Simulation summary

According to MACE-MPA-0 (machine-learned potential), LaCu3O4 [Pm-3n] has a shear modulus (Hill average) of 53.02 GPa, a Young's modulus (Hill average) of 142.5 GPa, an elastic constant C11 of 243.1 GPa, an elastic constant C12 of 107.2 GPa, an elastic constant C44 of 44.87 GPa and a Poisson's ratio (Hill average) of 0.344.